Simulation summary

With r²SCAN+rVV10, we obtain for CuAuTe (copper gold telluride) (C2/m) an energy above hull (E_hull) of 95 meV/atom, a cohesion energy of 3.46 eV per atom, an electronic density of states at the Fermi level N(EF) of 0.18 per eV per atom, a bare electronic specific heat coefficient γ of 1.26 mJ/(mol K²), a crystal density of 10.03 g/cc and a formation energy with SOC of 0.023 eV per atom. Calculations on LaFeIrGe2 (I-4m2) with r2SCAN meta-GGA yield an energy above hull (E_hull) of 77 meV/atom, a cohesion energy of 5.33 eV per atom, an electronic density of states at the Fermi level N(EF) of 0.43 per eV per atom, a bare electronic specific heat coefficient γ of 5.10 mJ/(mol K²), a crystal density of 9.49 g/cc and a formation energy with SOC of -0.636 eV per atom. With r²SCAN+U+rVV10, we obtain for K2CrBr6 (Fm-3m) an energy above hull (E_hull) of 57 meV/atom, an electronic density of states at the Fermi level N(EF) of 0.75 per eV per atom, a bare electronic specific heat coefficient γ of 15.93 mJ/(mol K²) and a crystal density of 3.86 g/cc. With r²SCAN+rVV10, we obtain for Ba2C2At (C2/c) an energy above hull (E_hull) of 0.0 meV/atom, an electronic density of states at the Fermi level N(EF) of 0.54 per eV per atom, a bare electronic specific heat coefficient γ of 6.30 mJ/(mol K²), a crystal density of 5.48 g/cc and a formation energy with SOC of -0.656 eV per atom. With r2SCAN meta-GGA, we obtain for intermetallic Ti3MnFe4 (P4/mmm) an energy above hull (E_hull) of 108 meV/atom, a cohesion energy of 4.58 eV per atom, an electronic density of states at the Fermi level N(EF) of 0.62 per eV per atom, a bare electronic specific heat coefficient γ of 11.76 mJ/(mol K²) and a crystal density of 6.47 g/cc. With r2SCAN meta-GGA, we obtain for BaPt3P (P4/nmm) an energy above hull (E_hull) of 35 meV/atom, a cohesion energy of 5.35 eV per atom, an electronic density of states at the Fermi level N(EF) of 0.47 per eV per atom, a bare electronic specific heat coefficient γ of 5.60 mJ/(mol K²), a crystal density of 12.84 g/cc and a formation energy with SOC of -0.806 eV per atom. With r2SCAN meta-GGA, we obtain for Fe5Pt6Ge (iron platinum germanide) (Immm) an energy above hull (E_hull) of 36 meV/atom, a cohesion energy of 5.43 eV per atom, an electronic density of states at the Fermi level N(EF) of 0.56 per eV per atom, a bare electronic specific heat coefficient γ of 15.7 mJ/(mol K²), a crystal density of 14.95 g/cc and a formation energy with SOC of -0.308 eV per atom. With r2SCAN meta-GGA, we obtain for intermetallic BaPt2InSn (P4/nmm) an energy above hull (E_hull) of 29 meV/atom, a cohesion energy of 4.63 eV per atom, an electronic density of states at the Fermi level N(EF) of 0.42 per eV per atom, a bare electronic specific heat coefficient γ of 4.90 mJ/(mol K²), a crystal density of 10.35 g/cc and a formation energy with SOC of -0.782 eV per atom. Calculations on intermetallic Ti2Rh3Ga (P-3m1) with r2SCAN meta-GGA yield an energy above hull (E_hull) of 48 meV/atom, a cohesion energy of 5.61 eV per atom, an electronic density of states at the Fermi level N(EF) of 0.87 per eV per atom, a bare electronic specific heat coefficient γ of 12.30 mJ/(mol K²) and a crystal density of 9.18 g/cc. Calculations on MnNi5 (P-62m) with r2SCAN meta-GGA yield an energy above hull (E_hull) of 61 meV/atom, a cohesion energy of 4.49 eV per atom, an electronic density of states at the Fermi level N(EF) of 0.93 per eV per atom, a bare electronic specific heat coefficient γ of 13.20 mJ/(mol K²) and a crystal density of 8.78 g/cc. Calculations on Ca3Co8B6 (calcium cobalt boride) (Fmmm) with r2SCAN meta-GGA yield an energy above hull (E_hull) of 43 meV/atom, a cohesion energy of 5.04 eV per atom, an electronic density of states at the Fermi level N(EF) of 0.36 per eV per atom, a bare electronic specific heat coefficient γ of 14.4 mJ/(mol K²) and a crystal density of 5.85 g/cc. Calculations on intermetallic Sc2CoAgSn2 (P3m1) with r2SCAN meta-GGA yield an energy above hull (E_hull) of 39 meV/atom, a cohesion energy of 4.14 eV per atom, an electronic density of states at the Fermi level N(EF) of 0.49 per eV per atom, a bare electronic specific heat coefficient γ of 6.96 mJ/(mol K²), a crystal density of 6.82 g/cc and a formation energy with SOC of -0.450 eV per atom. Calculations on Zr6Ga3C2N (C2/m) with r2SCAN meta-GGA yield an energy above hull (E_hull) of 71 meV/atom, a cohesion energy of 6.20 eV per atom, an electronic density of states at the Fermi level N(EF) of 0.22 per eV per atom, a bare electronic specific heat coefficient γ of 6.4 mJ/(mol K²) and a crystal density of 6.63 g/cc. Calculations on Cu2AlSeS2 (Cc) with r2SCAN meta-GGA yield an energy above hull (E_hull) of 29 meV/atom, a cohesion energy of 3.99 eV per atom, an electronic density of states at the Fermi level N(EF) of 0.54 per eV per atom, a bare electronic specific heat coefficient γ of 7.56 mJ/(mol K²) and a crystal density of 4.31 g/cc. Calculations on BiCu3Se4 (bismuth copper selenide) (Pmn21) with r2SCAN meta-GGA yield an energy above hull (E_hull) of 47 meV/atom, a cohesion energy of 3.23 eV per atom, an electronic density of states at the Fermi level N(EF) of 0.76 per eV per atom, a bare electronic specific heat coefficient γ of 14.32 mJ/(mol K²), a crystal density of 6.37 g/cc and a formation energy with SOC of -0.202 eV per atom. Calculations on intermetallic Ca2LaNi4Ga2 (C2/m) with r2SCAN meta-GGA yield an energy above hull (E_hull) of 7 meV/atom, a cohesion energy of 4.01 eV per atom, an electronic density of states at the Fermi level N(EF) of 0.59 per eV per atom, a bare electronic specific heat coefficient γ of 12.60 mJ/(mol K²) and a crystal density of 5.86 g/cc. With r2SCAN meta-GGA, we obtain for Dy2Mn3Cu9P7 (dysprosium manganese copper phosphide) (P-6) an energy above hull (E_hull) of 0.0 meV/atom, an electronic density of states at the Fermi level N(EF) of 0.06 per eV per atom, a bare electronic specific heat coefficient γ of 3.1 mJ/(mol K²), a crystal density of 7.17 g/cc and a net non-4f magnetic moment of 0.00 μB per formula unit. Calculations on BaRh2Zn (R-3m) with r2SCAN meta-GGA yield an energy above hull (E_hull) of 0.0 meV/atom, a cohesion energy of 3.95 eV per atom, an electronic density of states at the Fermi level N(EF) of 0.54 per eV per atom, a bare electronic specific heat coefficient γ of 5.08 mJ/(mol K²) and a crystal density of 7.21 g/cc. Calculations on intermetallic CuAu6Zn8 (R-3) with r2SCAN meta-GGA yield an energy above hull (E_hull) of 34 meV/atom, a cohesion energy of 2.59 eV per atom, an electronic density of states at the Fermi level N(EF) of 0.30 per eV per atom, a bare electronic specific heat coefficient γ of 10.6 mJ/(mol K²), a crystal density of 11.48 g/cc and a formation energy with SOC of -0.192 eV per atom. With r2SCAN meta-GGA, we obtain for Y2CoNiSi4 (Amm2) an energy above hull (E_hull) of 0.0 meV/atom, a cohesion energy of 5.35 eV per atom, an electronic density of states at the Fermi level N(EF) of 0.39 per eV per atom, a bare electronic specific heat coefficient γ of 7.28 mJ/(mol K²) and a crystal density of 5.25 g/cc. With r2SCAN meta-GGA, we obtain for intermetallic Ti2Ru4Ga3 (P-3m1) an energy above hull (E_hull) of 53 meV/atom, a cohesion energy of 5.38 eV per atom, an electronic density of states at the Fermi level N(EF) of 0.24 per eV per atom, a bare electronic specific heat coefficient γ of 5.22 mJ/(mol K²) and a crystal density of 9.32 g/cc. Calculations on AcHI (R-3m) with r²SCAN+rVV10 yield an energy above hull (E_hull) of 0.0 meV/atom, a cohesion energy of 3.75 eV per atom, an electronic density of states at the Fermi level N(EF) of 0.13 per eV per atom, a bare electronic specific heat coefficient γ of 0.93 mJ/(mol K²), a crystal density of 6.56 g/cc and a formation energy with SOC of -1.197 eV per atom. Calculations on intermetallic Ca2Au7Sn2 (C2/m) with r2SCAN meta-GGA yield an energy above hull (E_hull) of 44 meV/atom, a cohesion energy of 3.60 eV per atom, an electronic density of states at the Fermi level N(EF) of 0.41 per eV per atom, a bare electronic specific heat coefficient γ of 10.7 mJ/(mol K²), a crystal density of 11.92 g/cc and a formation energy with SOC of -0.457 eV per atom. Calculations on intermetallic AcInBi2 (P4/mmm) with r²SCAN+rVV10 yield an energy above hull (E_hull) of 51 meV/atom, a cohesion energy of 3.51 eV per atom, an electronic density of states at the Fermi level N(EF) of 0.50 per eV per atom, a bare electronic specific heat coefficient γ of 4.76 mJ/(mol K²), a crystal density of 10.01 g/cc and a formation energy with SOC of -0.632 eV per atom.